{"formula": "Ca3Al3Si2NbO14", "sg": "P321", "xc": "r²SCAN", "lattice parameter along the a axis [Å]": 8.010, "c-axis length [Å]": 4.912, "D_calc [g cm⁻³]": 3.494, "nearest-neighbor distance averaged over all atoms [Å]": 1.790, "mean bond length at the Al site for 4-fold coordination [Å]": 1.770}